DFT results

Crystal & Space group & Method & Spin contribution to the total magnetic moment with SOC [μB per formula unit] \\
\hline
Ni$_2$IrSe$_4$ & Imma & DFT (r2SCAN) & 0.07 \\
Th2Ni7 & R-3m & DFT (r2SCAN) & 0.79 \\
La6PdSb2 & P-62m & r²SCAN+rVV10 & 0.72 \\
Hf$_4$C$_2$Se & R$\bar{3}$m & DFT (r2SCAN) & 0.32 \\
La5Sb3 & P63/mcm & r²SCAN+rVV10 & 1.73 \\
MgRh$_2$PtB & P4/mmm & DFT (r2SCAN) & 0.25 \\
CaY$_2$Au & Cmcm & DFT (r2SCAN) & 1.06 \\
ZrV$_6$Sn$_4$ & R$\bar{3}$m & DFT (r2SCAN) & 0.36 \\